First-principles data

Within r²SCAN+rVV10, RuTcI6 [No. 162] is found to have a unit cell volume of 272.5 Å³ and a number of formula units Z of 1.